Simulation summary

With r2SCAN with HSE06 band edges, we obtain for a calcium interstitial in monoclinic Ca₅SeS₄ in No. 12 (remark: further charges may be stable) a transition level above valence band (+2/+1) of 3.04 eV, a transition level below conduction band (+2/+1) of 0.19 eV, a transition level above valence band (+1/0) of 3.18 eV and a transition level below conduction band (+1/0) of 0.05 eV.

Calculations on orthorhombic CaAgIn in No. 62 with r²SCAN yield a unscreened plasma energy of free electrons of 3.67 eV, a least unscreened plasma energy over polarisations of 3.16 eV, a lowest plasmon of 11.12 eV, a plasmonic quality −ε1/ε2 at 633 nm of 0.35, a sunlight absorbed by an opaque piece of 36 % and a daylight through a 10 nm film of 22 %.

With the study of adsorption in BEEF-vdW (on RPBE's structures), we obtain for tetragonal Zr₃Ge₂(211) surface in No. 127 a spread of the adsorption energy of N over BEEF-vdW's ensemble of 0.34 eV.

Calculations on monoclinic CrNi₂ in No. 12 with r²SCAN yield a formation energy of 0.1 eV/atom.

With HSE06, we obtain for a zirconium substitutional on lanthanum in hexagonal La₃CuGeSe₇ in No. 173 a transition level above valence band (+1/0) of 1.64 eV and a transition level below conduction band (+1/0) of 0.51 eV.

With r2SCAN+U, we obtain for Rb2UI4F2 in C2/m an electron density of states mass of 21 m_e, an effective density of conduction states at 300 K of 2.5e+21 per cm³, a distance to the next conduction band of its spin of 0.00 eV, a distance to the conduction bottom of the other spin of 0.58 eV, a hole mass of 2.4 m_e and a hole density of states mass of 1.4 m_e.

With r²SCAN, we obtain for cubic WMo₃ in No. 223 a field gradient Vzz (W) of 0.00 ×10²¹ V/m², a field gradient Vzz (Mo) of 3.59 ×10²¹ V/m², a field gradient's asymmetry (Mo) of 0.00, a quadrupole coupling size (Mo) of 1.91 MHz and a highest NQR line (Mo) of 0.572 MHz.

With r²SCAN, we obtain for Hf3Pd2Al4 in C2/m a theoretical band gap of 0.0 eV.